Calculated properties

r2SCAN meta-GGA predicts that Cs2Na(BF4)F2 [Pc] has a volume of the unit cell (20 atoms) of 346.4 Å³ and a volume per atom of 17.32 Å³.